Calculated properties

Within r2SCAN, brannerite-type V2MgO6 is found to have an electronic dielectric permittivity εel (r2SCAN meta-GGA) of 4.69.
SnCs2S3 [Cmcm] was studied in r2SCAN, where its electronic dielectric permittivity εel (r2SCAN meta-GGA) equals 4.04.
TaHfSrTlO6 [F-43m] was studied in r2SCAN, where its electronic dielectric permittivity εel (r2SCAN meta-GGA) equals 5.13.
CdTl2GeSe4 [I-42m] was studied in r2SCAN, where its electronic dielectric permittivity εel (r2SCAN meta-GGA) equals 8.42.
Within r2SCAN, TaO5As [P4/n] is found to have an electronic dielectric permittivity εel (r2SCAN meta-GGA) of 4.02.
ReBa2NaO6 [Fm-3m] was studied in r2SCAN, where its electronic dielectric permittivity εel (r2SCAN meta-GGA) equals 4.10.
Within r2SCAN, Ca2CN2Te [C2/m] is found to have an electronic dielectric permittivity εel (r2SCAN meta-GGA) of 4.42.
BiKP2O7 [P1] was studied in r2SCAN, where its electronic dielectric permittivity εel (r2SCAN meta-GGA) equals 2.90.